1. Cl as an interstitial at the interface of NiSi(100) on Si(111), 1.3×10¹⁴ per cm²: hybrid DFT (HSE06) (remark: another sort of site lies lower; a lone dopant may differ; an idealized interface; the same calculation in r2SCAN failed its lab check) shift of the electron barrier (doped less clean) 0.16 eV
2. α-P3N5 (C2/c), C on N's site, site 8f at 0.14 0.36 0.9: hybrid DFT (HSE06) transition level above valence band (0/-1) 1.49 eV, transition level below conduction band (0/-1) 3.57 eV
3. Ti3Ni2In3 (P-62m): DFT (r2SCAN) states at the Fermi level per eV per atom of its element (Ti 3d) 1.03, states at the Fermi level per eV per atom of its element (Ni 3d) 0.60, states at the Fermi level per eV per atom of its element (In 5s) 0.022, states at the Fermi level per eV per atom of its element (In 5p) 0.17
4. rhombohedral bismuth, dilute Ag impurity: r2SCAN+rVV10 (remark: it replaces Bi) heat of solution from its element 1.19 eV, heat of solution at saturation 1.19 eV, change of volume -21.2 Å³ per solute atom